Simulation summary

Within PET-OMAD-S (machine-learned potential), BaPbMo2O8 (space group I-4) is found to have a mean linear thermal expansion coefficient at 300 K of 16.80 10⁻⁶/K, a mean Grüneisen parameter at 300 K of 1.542, a heat capacity at constant pressure at 300 K of 241.4 J/(mol K) and an entropy at 298.15 K of 319.3 J/(mol K).

HoPd5Ge (space group P4/mmm) was studied in PBEsol, quasi-harmonic to first order, at constant pressure, with the electrons' part, if any, where its heat capacity at constant pressure at 300 K by PBEsol equals 172.9 J/(mol K).

Within PET-OMat, quasi-harmonic to first order, at constant pressure (on a structure that the potential relaxed and DFT didn't), tetragonal Ru2LaGe2 (space group I4/mmm) is found to have a heat capacity at constant pressure at 300 K by a learned potential of 119.0 J/(mol K).

Within PET-OMAD-S (machine-learned potential), trigonal MgCdSSe (space group P3m1) is found to have a lowest optical phonon at the zone centre (negative if imaginary) of 42.49 cm⁻¹, a mean linear thermal expansion coefficient at 300 K of 3.898 10⁻⁶/K, a thermal expansion coefficient across the c axis at 300 K of 0.691 10⁻⁶/K, a thermal expansion coefficient along the c axis at 300 K of 10.31 10⁻⁶/K, a mean Grüneisen parameter at 300 K of 0.410 and a heat capacity at constant pressure at 300 K of 92.56 J/(mol K).

Within PBEsol, harmonic, triclinic Al3AgS5 (space group P1) is found to have a vibrational entropy at 298 K by PBEsol of 243.0 J/(mol K).

Within r2SCAN+U+rVV10, harmonic, VO2F (space group Pm) is found to have a ratio of the lowest phonon gap's upper edge to its lower (1 if there is no gap) by r2SCAN+U of 1.1, a zero-point energy by r2SCAN+U of 73.9 meV per atom and a vibrational entropy at 298 K by r2SCAN+U of 75.6 J/(mol K).

tetragonal SnZrTe (space group P4/nmm) (element: Te) was studied in a learned potential, harmonic, on a structure that the potential relaxed and DFT didn't, where its ratio of the lowest phonon gap's upper edge to its lower (1 if there is no gap) by a learned potential equals 1, its zero-point energy by a learned potential equals 26.0 meV per atom, its vibrational entropy at 298 K by a learned potential equals 109.8 J/(mol K), its mean frequency of Te's vibrations by a learned potential equals 122 cm⁻¹ and its root-mean-square displacement of Te along one axis at 298 K by a learned potential equals 0.073 Å.

Within r2SCAN, quasi-harmonic to first order, at constant pressure, with the electrons' part, if any, monoclinic Al2Ga3SiSb4 (space group C2) is found to have a heat capacity at constant pressure at 300 K by r2SCAN of 235 J/(mol K).

rhombohedral MgCa3SiO6 (space group R-3c) (element: Ca) was studied in a learned potential, harmonic, at constant volume, on a structure that the potential relaxed and DFT didn't, where its harmonic heat capacity at 298 K by a learned potential equals 202 J/(mol K).

Within r2SCAN+rVV10, harmonic, CsBaSb (space group P63/mmc) (element: Ba) is found to have a ratio of the lowest phonon gap's upper edge to its lower (1 if there is no gap) by r2SCAN of 1, a zero-point energy by r2SCAN of 12.7 meV per atom, a vibrational entropy at 298 K by r2SCAN of 163.5 J/(mol K), a mean frequency of Ba's vibrations by r2SCAN of 70 cm⁻¹, a mean force constant of Ba by r2SCAN of 44 N/m and a root-mean-square displacement of Ba along one axis at 0 K by r2SCAN of 0.0453 Å.

Within r2SCAN, harmonic, SrMgPd (space group P4/nmm) is found to have a ratio of the lowest phonon gap's upper edge to its lower (1 if there is no gap) by r2SCAN of 1.2, a zero-point energy by r2SCAN of 24.5 meV per atom and a vibrational entropy at 298 K by r2SCAN of 120.6 J/(mol K).

Within a learned potential, harmonic, at constant volume, on a structure that the potential relaxed and DFT didn't, trigonal Li3Na5K4S6O24 (space group P3) is found to have a harmonic heat capacity at 298 K by a learned potential of 735 J/(mol K).

cubic Hg2Ge (space group Fm-3m) was studied in GGA-PBEsol, where its lowest optical phonon at the zone centre (negative if imaginary) equals 66.16 cm⁻¹, its mean linear thermal expansion coefficient at 300 K equals 23.01 10⁻⁶/K, its mean Grüneisen parameter at 300 K equals 2.170, its heat capacity at constant pressure at 300 K equals 78.09 J/(mol K) and its entropy at 298.15 K equals 177.27 J/(mol K).

monoclinic N2S3Cl2 (space group P21) was studied in a learned potential, harmonic, at constant volume, on a structure that the potential relaxed and DFT didn't, where its harmonic heat capacity at 298 K by a learned potential equals 134.4 J/(mol K).

Within PET-OMAD-S (machine-learned potential), B2 CsCl (pressurized to 1.5 GPa) is found to have a mean linear thermal expansion coefficient at 300 K of 34.47 10⁻⁶/K, a mean Grüneisen parameter at 300 K of 2.043, a heat capacity at constant pressure at 300 K of 52.06 J/(mol K) and an entropy at 298.15 K of 95.42 J/(mol K). Measurements on CsCl (Pm-3m) at ambient pressure find a Grüneisen parameter of 2.04, a heat capacity of 52.48 J/(mol K) (300 K) and a standard entropy of 101 J/(mol K) (298 K). Measurements on CsCl (cubic, Pm-3m) at ambient pressure find a linear thermal expansion coefficient of 45 10⁻⁶/K.

Within r2SCAN, harmonic, hexagonal ZnNaP (space group P-6m2) (element: Na) is found to have a ratio of the lowest phonon gap's upper edge to its lower (1 if there is no gap) by r2SCAN of 1.48, a zero-point energy by r2SCAN of 33.0 meV per atom, a vibrational entropy at 298 K by r2SCAN of 102.0 J/(mol K), a harmonic heat capacity at 298 K by r2SCAN of 69.3 J/(mol K), a mean frequency of Na's vibrations by r2SCAN of 128 cm⁻¹ and a root-mean-square displacement of Na along one axis at 298 K by r2SCAN of 0.159 Å.

Within a learned potential, quasi-harmonic to first order, at constant pressure, on a structure that the potential relaxed and DFT didn't, orthorhombic AlVB4 (space group Immm) is found to have a heat capacity at constant pressure at 300 K by a learned potential of 91.8 J/(mol K).

Within PET-OMAD-S (machine-learned potential), Heusler AlRu2Nb (pressurized to 6 GPa) is found to have a lowest optical phonon at the zone centre (negative if imaginary) of 217.3 cm⁻¹, a mean linear thermal expansion coefficient at 300 K of 5.867 10⁻⁶/K, a mean Grüneisen parameter at 300 K of 1.700, a heat capacity at constant pressure at 300 K of 90.20 J/(mol K) and an entropy at 298.15 K of 98.44 J/(mol K).

Within PET-MAD, harmonic (on a structure that the potential relaxed and DFT didn't), rhombohedral SrLi8Si (space group R-3m) (element: Sr) is found to have a ratio of the lowest phonon gap's upper edge to its lower (1 if there is no gap) by a learned potential of 1.04, a zero-point energy by a learned potential of 44.4 meV per atom, a vibrational entropy at 298 K by a learned potential of 274 J/(mol K), a harmonic heat capacity at 298 K by a learned potential of 219 J/(mol K) and a mean frequency of Sr's vibrations by a learned potential of 73 cm⁻¹.

Within PBEsol, quasi-harmonic to first order, at constant pressure, tetragonal Ni4ScH4 (space group I4/m) is found to have a heat capacity at constant pressure at 300 K by PBEsol of 154.8 J/(mol K).

hexagonal Zn3CdMg2 (space group P63/mmc) was studied in PBEsol, harmonic, where its ratio of the lowest phonon gap's upper edge to its lower (1 if there is no gap) by PBEsol equals 1, its zero-point energy by PBEsol equals 25.9 meV per atom and its vibrational entropy at 298 K by PBEsol equals 226.8 J/(mol K).

tetragonal BeOsGe (space group I4mm) (element: Ge) was studied in PBEsol, harmonic, at constant volume, where its harmonic heat capacity at 298 K by PBEsol equals 63.9 J/(mol K).

Within PBEsol, quasi-harmonic to first order, at constant pressure, with the electrons' part, if any, Sc2Al (space group P63/mmc) is found to have a heat capacity at constant pressure at 300 K by PBEsol of 72.9 J/(mol K).

Within r2SCAN, harmonic, at constant volume, cubic Mg4P2Te (space group Fd-3m) is found to have a harmonic heat capacity at 298 K by r2SCAN of 156.8 J/(mol K).